Calculated properties

With r2SCAN, we obtain for Sc2MnGeC (space group P4/mmm) an imaginary part of the interband dielectric function at 3 eV of 14 and an imaginary part of the interband dielectric function at 5 eV of 8.2.
With r2SCAN, we obtain for orthorhombic Ni2PtCu (space group #65) an imaginary part of the interband dielectric function at 0.5 eV of 104, an imaginary part of the interband dielectric function at 0.75 eV of 49, an imaginary part of the interband dielectric function at 1 eV of 39, an imaginary part of the interband dielectric function at 1.25 eV of 30, an imaginary part of the interband dielectric function at 1.5 eV of 25 and an imaginary part of the interband dielectric function at 2 eV of 18.
Calculations on tetragonal La2ScIr3Ge4 (space group #115) with r2SCAN yield an imaginary part of the interband dielectric function at 3 eV of 11 and an imaginary part of the interband dielectric function at 5 eV of 10.
Calculations on Ag3AlTe4 (space group I-42m) with r2SCAN+rVV10 yield an imaginary part of the interband dielectric function at 3 eV of 1.2 and an imaginary part of the interband dielectric function at 5 eV of 11.
With r2SCAN, we obtain for CaSc3Ga4 (space group P4/mmm) an imaginary part of the interband dielectric function at 3 eV of 15 and an imaginary part of the interband dielectric function at 5 eV of 8.2.
With r2SCAN, we obtain for monoclinic Cu7Ag (space group #12) an imaginary part of the interband dielectric function at 3 eV of 6.4 and an imaginary part of the interband dielectric function at 5 eV of 6.4.
Calculations on TaPd12Ga3 (space group P4/mmm) with r2SCAN yield an imaginary part of the interband dielectric function at 0.5 eV of 48, an imaginary part of the interband dielectric function at 0.75 eV of 37, an imaginary part of the interband dielectric function at 1 eV of 27, an imaginary part of the interband dielectric function at 1.25 eV of 30, an imaginary part of the interband dielectric function at 1.5 eV of 38 and an imaginary part of the interband dielectric function at 2 eV of 39.
With r2SCAN, we obtain for ScGe (space group Cmcm) an imaginary part of the interband dielectric function at 0.5 eV of 58, an imaginary part of the interband dielectric function at 0.75 eV of 36, an imaginary part of the interband dielectric function at 1 eV of 22, an imaginary part of the interband dielectric function at 1.25 eV of 16, an imaginary part of the interband dielectric function at 1.5 eV of 15 and an imaginary part of the interband dielectric function at 2 eV of 14.
Calculations on tetragonal CaSc2 (space group #129) with r2SCAN yield an imaginary part of the interband dielectric function at 0.5 eV of 60, an imaginary part of the interband dielectric function at 0.75 eV of 50, an imaginary part of the interband dielectric function at 1 eV of 45, an imaginary part of the interband dielectric function at 1.25 eV of 24, an imaginary part of the interband dielectric function at 1.5 eV of 19 and an imaginary part of the interband dielectric function at 2 eV of 11.
Calculations on rhombohedral ScHf3Zr4N8 (space group #166) with r2SCAN yield an imaginary part of the interband dielectric function at 0.5 eV of 32, an imaginary part of the interband dielectric function at 0.75 eV of 52, an imaginary part of the interband dielectric function at 1 eV of 14, an imaginary part of the interband dielectric function at 1.25 eV of 6.0, an imaginary part of the interband dielectric function at 1.5 eV of 3.2 and an imaginary part of the interband dielectric function at 2 eV of 1.3.
Calculations on orthorhombic SrRhGa2 (space group #63) with r2SCAN yield an imaginary part of the interband dielectric function at 3 eV of 6.9 and an imaginary part of the interband dielectric function at 5 eV of 4.9.
With r2SCAN, we obtain for tetragonal Ti3Zn2In (space group #123) an imaginary part of the interband dielectric function at 3 eV of 14 and an imaginary part of the interband dielectric function at 5 eV of 9.5.
Calculations on La4As2SeS (space group Imma) with r2SCAN+rVV10 yield an imaginary part of the interband dielectric function at 3 eV of 5.2 and an imaginary part of the interband dielectric function at 5 eV of 7.4.
With r2SCAN, we obtain for tetragonal ZrCrSi (space group #129) an imaginary part of the interband dielectric function at 3 eV of 13 and an imaginary part of the interband dielectric function at 5 eV of 9.4.
With r2SCAN, we obtain for CaC2-type gadolinium dicarbide an imaginary part of the interband dielectric function at 3 eV of 0.96 and an imaginary part of the interband dielectric function at 5 eV of 2.5.
With r2SCAN, we obtain for Y3Ni4Ga4 (space group Immm) an imaginary part of the interband dielectric function at 0.5 eV of 103, an imaginary part of the interband dielectric function at 0.75 eV of 51, an imaginary part of the interband dielectric function at 1 eV of 35, an imaginary part of the interband dielectric function at 1.25 eV of 26, an imaginary part of the interband dielectric function at 1.5 eV of 17 and an imaginary part of the interband dielectric function at 2 eV of 13.